Computed values

| Crystal | Method | min. optical phonon freq. at Γ (imag. as negative) [cm⁻¹] |
|---|---|---|
| CuAu-type InCuS2 | r2SCAN | 66.32 |